{"formula": "orthorhombic Ba₂Cu₂O₅Ra", "sg": "Cmcm, No. 63", "xc": "r2SCAN+U", "formation energy [eV per atom]": -2.06}